| crystal | space group | case | theory | computed band gap [eV] |
|---|---|---|---|---|
| InScSe2 | #166 | (11-20) face, film thickness 7.7 Å | HSE06 | 1.44 |
| C8H5ClN4 | P-1 | -0.5% biaxial strain in the (001) plane | r²SCAN | 2.89 |
| CaSrSi2F12 | #3 | - | r²SCAN | 8.53 |
| Cr2FeSeS3 | #8 | - | HSE06 | 1.32 |
| AgH3C5O3S | #2 | - | HSE06 | 3.71 |
| La2NTe | Cccm | - | r2SCAN+rVV10 | 0.25 |
| Cd2ZnS2Te | Imm2 | - | r2SCAN+D4 | 0.99 |
| C28H14O6 | #14 | external pressure of 2 GPa | LDA | 0.40 |
| MgN3H13B2 | #14 | - | r2SCAN+rVV10 | 5.57 |
| GaH2Br5 | #1 | - | HSE06 | 4.65 |
| AlPdZrLi | #216 | - | HSE06 | 1.08 |
| RuPuSrO6 | #163 | - | r2SCAN+U | 1.18 |
| Pb2PO4I | #14 | - | HSE06 | 3.76 |
| Sn4S3Te | Amm2 | +1.6% biaxial strain in the (100) plane, other dimensions held | AM05 | 0.00 |
| Ti0.5Zn0.5NiSb | F-43m | random alloy | HSE06 | 0.27 |
| CdMn2TiO6 | R3 | - | HSE06 | 1.86 |
| C14H8N2O6U | #2 | - | HSE06 | 2.67 |
| SnCuNS | #166 | - | HSE06 | 0.00 |
| PbRhZrLi | #216 | fixed LiZrRhSn cell | HSE12s | 1.52 |
| Ag3Cu2La | #191 | fixed LaPt2Ag3 cell | HSE03+SOC | 0.00 |
| Y2Zr4O11 | C2/m | - | HSE06 | 5.12 |
| InYN2 | #156 | - | HSE06 | 1.92 |
| Ag4GaIr3(SO4)8 | C2/m | - | HSE06 | 3.65 |
| Ga4GeAs2Se | I-42m | - | GW (G0W0@HSE06) | 1.64 |